| crystal | space group | functional | remark | formation enthalpy [eV per atom] |
|---|---|---|---|---|
| LiAs3O8 | C2/m, monoclinic | r2SCAN | - | -1.40 |
| CoNiAgCu | Pmm2, orthorhombic | HSE06 | doubtful: it includes the strain energy of another functional's geometry | 0.16 |